Task: estimate the r2SCAN result for columbite magnesium niobate.
Answer: magnetic moment 0.00 μB/formula unit

Task: estimate the r2SCAN result for Li2InSbS4 (space group P2/c).
Answer: net magnetic moment 0.00 μB/formula unit

Q: What does PBEsol give for MnFeSi₂ (space group P2₁)?
A: The net magnetic moment is 0.90 μB per formula unit.

Task: estimate the r2SCAN result for LaMo₄Sb₁₂ (space group Im3̄).
Answer: magnetic moment per formula unit 8.94 μB